DFT results

Within r2SCAN, Ca4O9Ta2 (space group P21/c, no. 14) (remark: without LO-TO splitting) is found to have a highest zone-center phonon of 814 cm⁻¹.

Within PET-OMAD-S (machine-learned potential), Cu2Pt3 (space group R-3m, no. 166) (remark: without LO-TO splitting) is found to have a highest zone-center phonon of 251 cm⁻¹.

Na2O6SiTe (space group R3, no. 146) was studied in r²SCAN+D3(BJ) (remark: without LO-TO splitting), where its highest zone-center phonon equals 753 cm⁻¹.

Within r2SCAN, AuF4K (space group I4/mcm, no. 140) (remark: without LO-TO splitting) is found to have a highest zone-center phonon of 585 cm⁻¹.

AsBaFe2Sb (space group I4mm, no. 107) was studied in HSE06 (remark: doubtful: a missing or small moment may come from starting with too little spin, or none; without LO-TO splitting), where its highest zone-center phonon equals 322 cm⁻¹.

O3Sr2Zn (space group C2/c, no. 15) was studied in r2SCAN (remark: without LO-TO splitting), where its highest zone-center phonon equals 657 cm⁻¹.

Within r2SCAN, GeOSc4Se2 (space group P2/m, no. 10) (remark: without LO-TO splitting) is found to have a highest zone-center phonon of 327 cm⁻¹.

Within MACE-MPA-0 (machine-learned potential), In2PBi (space group P3m1) (remark: without LO-TO splitting) is found to have a highest zone-center phonon of 303 cm⁻¹.